DFT results

TiSr2N2F2 in No. 139 was studied in DFT-PBE, where its conventional cell volume equals 214.5 Å³ and its number of formula units Z equals 2.

GaNiPdCu in No. 216 was studied in DFT-PBE, where its conventional cell volume equals 208.8 Å³ and its number of atoms in the cell equals 16.

Within DFT-HSE06, W12AlNb2 in No. 87 is found to have a unit cell volume (Z = 2) of 478.6 Å³.

Li2PdI6O18 in No. 143 was studied in DFT-r2SCAN, where its cell volume V equals 392.6 Å³ and its number of formula units Z equals 1.

Within DFT-HSE06, Zn3SSeTe in Cm is found to have a unit-cell volume (Z = 2) of 285.9 Å³ and a volume per atom of 23.82 Å³.

GeOS in R-3 was studied in DFT-r2SCAN, where its volume of the conventional unit cell (hexagonal axes) equals 1103 Å³ and its number of atoms in the cell equals 54.

MgLa3P2N6 in No. 164 was studied in DFT-r2SCAN, where its volume of the unit cell (12 atoms) equals 173.4 Å³ and its volume per atom equals 14.45 Å³.

NbRuSi in P4/nmm was studied in MACE-MPA-0 (machine-learned potential), where its unit cell volume equals 92.50 Å³ and its number of atoms in the cell equals 6.